Simulation summary

compound	space group	method	result
triclinic V4CrNiO12	P1, no. 1	r²SCAN+U	unit-cell volume 234.2 Å³; number of formula units Z 1
hexagonal Sn3BaO4	P-62c, no. 190	r²SCAN+rVV10	cell volume (Z = 2) 303.7 Å³